Simulation summary

Q: What does r2SCAN+U give for magnesium nickel cobalt oxide (Mg6NiCoO8) [P4/mmm, no. 123]?
A: The bandgap pressure coefficient α_P is -6.3 meV/GPa, the calculated band gap volume deformation potential is 1.10 eV, the d(log moment)/d(log volume) is 0.10 and the bulk modulus under hydrostatic loading is 176 GPa.

Q: What does r²SCAN give for barium titanium nitride (Ba5Ti2N6) [P-1, no. 2]?
A: The bandgap pressure coefficient α_P is 21.6 meV/GPa, the calculated band gap volume deformation potential is -1.37 eV, the calculated a_V (lowest direct gap) is -0.93 eV and the bulk modulus under hydrostatic loading is 63.2 GPa.

Q: What does r²SCAN give for CaGe2S4 [Pnma, no. 62]?
A: The bandgap pressure coefficient α_P is -70.2 meV/GPa, the calculated band gap volume deformation potential is 3.17 eV, the calculated a_V (lowest direct gap) is 2.53 eV and the bulk modulus under hydrostatic loading is 45.2 GPa.

Task: estimate the r²SCAN result for BaAl2Si2O8 [P21/c].
Answer: bandgap pressure coefficient α_P 58.9 meV/GPa, calculated band gap volume deformation potential -4.20 eV, calculated a_V (lowest direct gap) -4.08 eV and bulk modulus under hydrostatic loading 71.2 GPa